Simulation summary

1. amorphous (SnO2)0.55(GeO2)0.28(ZnO)0.17: r2SCAN with HSE06's shift (remark: a learned potential made the glass) index of refraction at 633 nm 1.955